Calculated properties

Ni2Si3 [P63/mmc]
functional: PBEsol
unit cell volume (Z = 2): 127.7 Å³